First-principles data

We ran r²SCAN+rVV10 on Cs₆PtSb₂ in R-3m and found that its unit cell volume (hexagonal axes, 27 atoms) is 1181 Å³.